1. Li2ZnSiO4 (No. 12): GAM conventional cell volume (16 atoms) 144.1 Å³, volume per atom 9.007 Å³
2. CuInAlTe4 (No. 51): r2SCAN+rVV10 volume of the unit cell (Z = 8) 1744 Å³
3. In3YSb2Se6 (No. 8): r2SCAN unit cell volume 711.1 Å³, number of formula units Z 2, volume per atom 29.63 Å³
4. Ti9Si5Te2 (No. 14): r2SCAN volume of the unit cell 1055 Å³, number of formula units Z 4
5. Pt3PdNi2Si6 (No. 25): PET-OMat-S (machine-learned potential) cell volume 165.3 Å³, number of formula units Z 1, volume per atom 13.77 Å³
6. Na2PbO2 (No. 19): PBEsol volume of the unit cell (20 atoms) 333.7 Å³
7. Mn9Te8 (No. 1): r2SCAN+rVV10 conventional cell volume 419.0 Å³, number of formula units Z 1, volume per atom 24.65 Å³
8. CsRbV2N4 (F-43m): PBEsol+SOC volume of the conventional unit cell 561.8 Å³, number of formula units Z 4
9. Ti2MnRh2CuGa2 (No. 115): PET-OMat-S (machine-learned potential) unit-cell volume (Z = 1) 110.3 Å³
10. Ge3SiO8 (No. 154): r2SCAN0 cell volume 478.4 Å³, number of atoms in the cell 36
11. LuCuSb2 (No. 129): rev-vdW-DF2 unit cell volume (Z = 2) 174.6 Å³
12. ZrB12 (No. 225): PBEsol+D3(BJ)-ATM cell volume (52 atoms) 393.6 Å³
13. Hg4As5P3 (No. 1): PBEsol cell volume V (12 atoms) 304.6 Å³
14. coesite (SiO2): r2SCAN cell volume 550.7 Å³, number of formula units Z 16, volume per atom 11.47 Å³
15. KNa2AsS4 (No. 121): PBEsol unit cell volume 409.5 Å³, number of atoms in the cell 16
16. LiAlHf2O6 (No. 123): PBEsol volume of the conventional unit cell 127.6 Å³, number of atoms in the cell 10
17. HfP2S7 (No. 5): r2SCAN+rVV10 unit cell volume (20 atoms) 524.8 Å³
18. BaSbAsO6 (No. 149): OFR2 volume of the unit cell 131.9 Å³, number of atoms in the cell 9
19. BaSrCd4As4 (No. 12): PBE volume of the unit cell 547.4 Å³, number of formula units Z 2, volume per atom 27.37 Å³
20. ZrMo2Te6 (No. 162): optB88-vdW unit cell volume (9 atoms) 247.4 Å³
21. CdZn7S7Se (No. 156): Hartree-Fock cell volume V 366.0 Å³, number of formula units Z 1
22. Hf2SnSiO8 (Imm2): SevenNet-0+D3(BJ) (machine-learned potential) unit cell volume 271.4 Å³, number of atoms in the cell 24
23. TmGaS3 (Ama2): HSE06+D3 unit cell volume 472.0 Å³, number of atoms in the cell 20
24. Y3RuPd2 (No. 123): r2SCAN volume of the conventional unit cell 124.4 Å³, number of formula units Z 1
25. Li2Sc2Hf2N5 (P-3m1): r2SCAN unit cell volume (Z = 1) 118.0 Å³
26. LiCuI2 (No. 31): PBEsol volume of the conventional unit cell 229.5 Å³, number of atoms in the cell 8, volume per atom 28.68 Å³
27. Ba2PI (No. 164): PBEsol cell volume 154.9 Å³, number of atoms in the cell 4, volume per atom 38.72 Å³
28. K2ZrWO6 (No. 225): LAK cell volume V 533.1 Å³, number of formula units Z 4
29. Pb3SnTeSSe2 (No. 12): PBEsol unit-cell volume 907.5 Å³, number of atoms in the cell 32
30. Pb2Si4C5Ge (No. 8): r2SCAN (remark: doubtful: a reported test of magnetic order or of stability may not show what is said of it) volume of the conventional unit cell (24 atoms) 422.4 Å³, volume per atom 17.60 Å³
31. MgHg3Cl8 (No. 166): r2SCAN+rVV10 unit cell volume (hexagonal axes) 889.9 Å³, number of formula units Z 3
32. Pd2ZrSi2 (I4/mmm): MS-B86bl cell volume (10 atoms) 157.6 Å³